DFT results

Q: What does r2SCAN+rVV10 give for In3Te4 in R-3m, no. 166?
A: The exfoliation energy is 17.9 meV/Å^2, the energy cost per atom of exfoliating a layer is 41 meV atom⁻¹, the Fermi-level DOS of the isolated layer is 0.19 per eV per atom, the Φ_monolayer is 5.09 eV and the layer thickness between outermost atomic planes is 10.53 Å.

Q: What does r2SCAN+rVV10 give for C7H12AgNO3S in C2, no. 5?
A: The exfoliation energy is 8.9 meV/Å^2, the energy cost per atom of exfoliating a layer is 7 meV atom⁻¹, the rigid-layer exfoliation energy is 10.8 meV/Å^2, the ionisation energy of the monolayer is 4.67 eV and the monolayer EA is 1.05 eV.

Task: estimate the r2SCAN+U+rVV10 result for Mn3O8Pd in R-3m, no. 166.
Answer: exfoliation energy 22.35 meV/Å^2

Task: estimate the r2SCAN+rVV10 result for Ca3Co8GaGe7KSr in I4mm, no. 107.
Answer: exfoliation energy 31.7 meV/Å^2 and exfoliation energy E_exf (dispersion term omitted) 23.6 meV/Å^2